Computed values

1. Rb3AuC4N4 [R3c], in the K3AuC4N4 lattice: r2SCAN lowest Γ-point phonon frequency excluding acoustic modes (imaginary reported as negative) 28.59 cm-1, ⟨ε∞⟩ 2.708, zero-frequency electronic refractive index (directional average) 1.646, birefringence Δn (ne − no) -0.016
2. CaGaH5 [P21], +2% (001) biaxial strain: PBEsol lowest Γ-point phonon frequency excluding acoustic modes (imaginary reported as negative) 53.67 cm-1
3. Hf3NbCN3 [Pmm2]: PBEsol lowest Γ-point phonon frequency excluding acoustic modes (imaginary reported as negative) 109.5 cm-1, λ 0.794, 300 K electron mean free path 4.138 nm
4. Ba2AlNbO6 [Fm-3m], +2.4% uniaxial deformation along [111]: r2SCAN lowest Γ-point phonon frequency excluding acoustic modes (imaginary reported as negative) 128.6 cm-1, ⟨ε∞⟩ 4.529, zero-frequency electronic refractive index (directional average) 2.128, birefringence Δn (ne − no) 0.011
5. γ′-Ni4N, -2.4% (001) biaxial strain: r2SCAN (remark: doubtful) lowest Γ-point phonon frequency excluding acoustic modes (imaginary reported as negative) 61.08 cm-1
6. LiAgP2 [C2/m]: PBEsol lowest Γ-point phonon frequency excluding acoustic modes (imaginary reported as negative) 68.48 cm-1
7. Co5Ni [P4/mmm]: PBEsol lowest Γ-point phonon frequency excluding acoustic modes (imaginary reported as negative) 120.7 cm-1
8. Ta2Se [P4/nmm]: r²SCAN+D3(BJ) lowest Γ-point phonon frequency excluding acoustic modes (imaginary reported as negative) 43.98 cm-1
9. alpha-cristobalite GeO2 [P41212]: r2SCAN lowest Γ-point phonon frequency excluding acoustic modes (imaginary reported as negative) 71.53 cm-1
10. BiPO4 [Cmcm], 2 GPa: PBEsol lowest Γ-point phonon frequency excluding acoustic modes (imaginary reported as negative) 13.86 cm-1, ⟨ε∞⟩ 4.351, zero-frequency electronic refractive index (directional average) 2.086
11. Heusler Co2MnGa, -2% (111) biaxial strain: r2SCAN lowest Γ-point phonon frequency excluding acoustic modes (imaginary reported as negative) 233.0 cm-1
12. TiSe2 [Pbcn], -2.4% biaxial strain in the (001) plane, other dimensions held: PBEsol lowest Γ-point phonon frequency excluding acoustic modes (imaginary reported as negative) 77.53 cm-1